DFT results

[HISS] Sr2AuO4 [I4/mmm], on the lattice of Sr2CuO4: calculated E_g = 0.0 eV
[r2SCAN] alunite (KAl3(SO4)2(OH)6): √⟨u_c²⟩ of K at 298 K = 0.090 Å, rms thermal displacement of K atoms normal to the c axis at 298 K = 0.111 Å, √⟨u_c²⟩ of Al at 298 K = 0.081 Å, rms thermal displacement of Al atoms normal to the c axis at 298 K = 0.064 Å, √⟨u_c²⟩ of H at 298 K = 0.169 Å, rms thermal displacement of H atoms normal to the c axis at 298 K = 0.133 Å
[r2SCAN] rhombohedral Sc-Ni-Pd-Ag compound Sc4Ni2PdAg [No. 166]: 3d-projected local density of states at the Fermi level per eV per scandium atom = 0.63, 3d-projected local density of states at the Fermi level per eV per nickel atom = 0.44, 4d-projected local density of states at the Fermi level per eV per palladium atom = 0.19, 4d-projected local density of states at the Fermi level per eV per silver atom = 0.059
[PBEsol] orthorhombic ordered FrMnBr0.5Cl2.5 [No. 38] (remark: not the ground state): volume = 29 Å3/atom